At the DFT (r2SCAN) level, Ni$_{26}$Rh$_{2}$Pt$_{49}$Cd [P3] shows a unit cell volume (Z = 1) of 1101 Å³.
At the MACE-MPA-0 (machine-learned potential) level, NaLiMn$_{2}$O$_{4}$ [P2/m] shows a conventional cell volume of 85.55 Å³ and a number of atoms in the cell of 8.
According to DFT (r2SCAN), Na2ThTi3O9 [P21/c] has a volume of the unit cell (60 atoms) of 676.2 Å³ and a volume per atom of 11.27 Å³.
According to hybrid DFT (HSE06), Ni2Si3 [P63/mmc] has a volume of the conventional unit cell of 127.6 Å³ and a number of formula units Z of 2.